Simulation summary

Compound	Symmetry	Method	Result
monoclinic Al7Cu2Nb2Ta	Cm	vdW-DF3-opt1	calculated band gap 0.00 eV
rhombohedral NbTiC2	R-3m	r²SCAN with HSE06's edges	Schottky barrier for electrons against GaN(10−10) by r2SCAN with HSE06's edges 1.28 eV; Schottky barrier for holes against GaN(10−10) by r2SCAN with HSE06's edges 1.92 eV